DFT results

ordered Mg₀.₅Zn₀.₅Se [Pmn2₁, orthorhombic]
functional: DFT-HSE06
total energy with respect to the Pmc21-ordered phase: -0.033 meV per atom